Simulation summary

Task: estimate the r²SCAN result for Ba$_3$Pd$_2$In in P2$_1$/c, #14.
Answer: energy above the convex hull 42 meV per atom, atomisation energy per atom 3.33 eV/atom, Fermi-level density of states 0.73 per eV per atom, γ$_{band}$ 10.26 mJ/(mol K²) and mass per unit volume 5.77 g/cm^3

Task: estimate the PBEsol+DMFT result for Fe$_2$Te in Cmcm, #63 (lattice fixed to that of Ni$_2$Te).
Answer: electronic specific heat coefficient C$_{el}$/T 7.425 mJ/(mol K²)

Task: estimate the r2SCAN+rVV10 result for non-crystalline HfScO$_x$N$_y$ (Hf:Sc = 82:18, O:N = 76:24) (remark: a learned potential made the glass).
Answer: S$_{vib}$(300 K) 2.43 k_B per atom and ZPE 67.5 meV per atom

Task: estimate the r²SCAN result for MgV$_2$Ir$_3$ in P4/mmm, #123.
Answer: energy above the convex hull 22 meV per atom, atomisation energy per atom 5.95 eV/atom, Fermi-level density of states 0.56 per eV per atom, γ$_{band}$ 7.92 mJ/(mol K²), mass per unit volume 13.7 g/cm^3 and formation enthalpy with spin-orbit coupling -0.539 eV/atom

Q: What does PBEsol+DMFT give for TiW$_3$S$_4$Se$_4$ in P3m1, #156?
A: The electronic specific heat coefficient C$_{el}$/T is 2.15 mJ/(mol K²).

Task: estimate the r²SCAN result for Ca$_2$Pt$_9$Ga$_6$ in P6/mmm, #191.
Answer: energy above the convex hull 82 meV per atom, atomisation energy per atom 5.03 eV/atom, Fermi-level density of states 0.33 per eV per atom, γ$_{band}$ 13.4 mJ/(mol K²), mass per unit volume 11.77 g/cm^3 and formation enthalpy with spin-orbit coupling -0.743 eV/atom

Q: What does r²SCAN give for RaPa$_4$O$_{10}$ in I4/mmm, #139?
A: The energy above the convex hull is 0.0 meV per atom, the atomisation energy per atom is 7.46 eV/atom, the Fermi-level density of states is 0.28 per eV per atom, the γ$_{band}$ is 9.8 mJ/(mol K²), the mass per unit volume is 10.06 g/cm^3 and the formation enthalpy with spin-orbit coupling is -3.786 eV/atom.

Q: What does r²SCAN give for Cu$_3$Al in which gold replaces 9 of 18 copper atoms?
A: The ΔV/V on formation from the elements is -2.84 %, the enthalpy of formation from the elements is -0.244 eV/atom and the energy with respect to the most stable combination of other phases is -0.010 eV/atom.

Q: What does PBEsol, harmonic give for Rb2In2As2O in C2/m (element: In)?
A: The PBEsol first phonon gap edge ratio (upper/lower, 1 if gapless) is 2.53, the PBEsol zero-point energy is 25.1 meV per atom, the vibrational entropy at 298 K (PBEsol) is 292.6 J/(mol K), the average In vibrational frequency (PBEsol) is 128 1/cm, the indium mean force constant ⟨F⟩ calculated with PBEsol is 145 N/m and the one-dimensional root mean square displacement of indium atoms at 0 K (PBEsol) is 0.0402 Å.

Task: estimate the r²SCAN result for Au4Sn2GeBi in I4/mmm.
Answer: energy above the convex hull 91 meV per atom, atomisation energy per atom 3.28 eV/atom, Fermi-level density of states 0.44 per eV per atom, γ$_{band}$ 8.32 mJ/(mol K²), mass per unit volume 11.87 g/cm^3 and formation enthalpy with spin-orbit coupling 0.038 eV/atom

Q: What does r²SCAN give for ScIrPdIn in F$\bar{4}$3m, #216?
A: The energy above the convex hull is 51 meV per atom, the atomisation energy per atom is 5.21 eV/atom, the Fermi-level density of states is 0.47 per eV per atom, the γ$_{band}$ is 4.48 mJ/(mol K²), the mass per unit volume is 11.2 g/cm^3 and the formation enthalpy with spin-orbit coupling is -0.782 eV/atom.

Q: What does GGA-PBEsol give for Ba$_2$SrSeO$_6$ in Fm$\bar{3}$m, #225?
A: The orientation-averaged linear thermal expansion coefficient α$_L$(300 K) is 11.77 ppm/K, the thermodynamic Grüneisen parameter γ$_{th}$ at room temperature is 1.791, the isobaric heat capacity at room temperature is 204.9 J/(mol K), the absolute entropy at 298.15 K is 252.0 J/(mol K) and the softest optical mode frequency at q = 0 (negative if unstable) is 50.42 1/cm.

Q: What does r2SCAN, quasi-harmonic to first order, at constant pressure, with the electrons' part, if any give for ThScAu2InSn in P-4m2?
A: The heat capacity at constant pressure at room temperature (r2SCAN) is 147.6 J/(mol K).

Q: What does PBEsol+DMFT give for WPd$_3$ in I4/mmm, #139 (pressure: 5 GPa)?
A: The electronic specific heat coefficient C$_{el}$/T is 7.008 mJ/(mol K²).

Q: What does r2SCAN+rVV10 give for AgZnTe$_2$ in I$\bar{4}$2d, #122?
A: The energy above the convex hull is 112 meV per atom, the atomisation energy per atom is 2.65 eV/atom, the Fermi-level density of states is 0.70 per eV per atom, the γ$_{band}$ is 6.60 mJ/(mol K²), the mass per unit volume is 6.09 g/cm^3 and the formation enthalpy with spin-orbit coupling is -0.191 eV/atom.

Q: What does r²SCAN give for Y5Ir2In in I4/mcm?
A: The energy above the convex hull is 9 meV per atom, the atomisation energy per atom is 5.39 eV/atom, the Fermi-level density of states is 0.89 per eV per atom, the γ$_{band}$ is 16.72 mJ/(mol K²), the mass per unit volume is 7.63 g/cm^3 and the formation enthalpy with spin-orbit coupling is -0.734 eV/atom.